Within r2SCAN, intermetallic Nb2CoPt5 (space group #38) is found to have a shortest Pt–Pt bond length of 2.69 Å, a nearest-neighbour bond length d(Nb–Pt) of 2.71 Å and a nearest-neighbour bond length d(Co–Pt) of 2.75 Å.
Within r2SCAN, lithium holmium bismuth selenide (Li3Ho2BiSe6) (space group #12) is found to have a nearest-neighbour bond length d(Li–Se) of 2.80 Å, a nearest-neighbour bond length d(Ho–Se) of 2.85 Å and a nearest-neighbour bond length d(Bi–Se) of 2.92 Å.